Calculated properties

compound, space group, system, theory, remark, result
BaSnSi3O9, P-6c2, "interstitial H, in the growth that favours it most", r2SCAN with HSE06 band edges, further charges may be stable, formation energy in the +1 charge state with the Fermi level at the valence band maximum -1.91 eV; formation energy in the -1 charge state with the Fermi level at the valence band maximum 6.56 eV
rhombohedral Lu2AsTe, R-3m, -, r2SCAN+rVV10, -, "spin polarization of the current (negative for minority spin) 0.00 %; r.m.s. velocity on the Fermi surface 6.98 10⁵ m/s; minimum plasma frequency over all directions 3.24 eV; bulk resistivity times mean free path, ρ0λ 19.6 10⁻¹⁶ Ω m²; resistivity × electron MFP, best axis 16.2 10⁻¹⁶ Ω m²; ρ × λ (worst-case axis) 33.2 10⁻¹⁶ Ω m²"
tetragonal LiAgIn2S4, I-42m, -, DFT-r2SCAN, -, energy above the hull (EAH) 6 meV atom⁻¹; cohesive energy 3.48 eV/atom; ρ_calc 4.16 g/cm^3
wurtzite BeO, P6_3mc, substitutional Li impurity at the Be site paired with a substitutional Li impurity at the Be site, DFT-r2SCAN, -, "association energy (Li_Be^- + Li_Be^0 -> (Li_Be-Li_Be)^-, positive = bound) 0.30 eV; association energy (Li_Be^- + Li_Be^- -> (Li_Be-Li_Be)^2-, positive = bound) -0.82 eV"
t-HfO2 (001)/InGaP2 (001) [zincblende (100)] heterojunction, -, -, r2SCAN+rVV10 with HSE06 band edges, -, valence band offset (HfO2 relative to InGaP2) -4.18 eV; conduction band offset (HfO2 relative to InGaP2) 0.34 eV
orthorhombic Ni2Ir, Cmcm, -, DFT-r2SCAN, -, real relative permittivity (n² − k²) at 633 nm -18; imaginary part of the relative permittivity at 633 nm 34
tetragonal NbWMo6, P4/mmm, -, DFT-r2SCAN, -, bare Drude plasma energy 6.56 eV; lowest plasmon energy ħω_pl 11.07 eV; plasmonic FOM (−Re ε/Im ε) at 633 nm 0.04; solar-weighted absorptance of an optically thick sample 34 %; luminous transmittance of a 10 nm thick film 15 %; hyperbolic window width 0.00 eV
Sc2Ru2C3, C2/m, -, DFT-r2SCAN, -, K0 180 GPa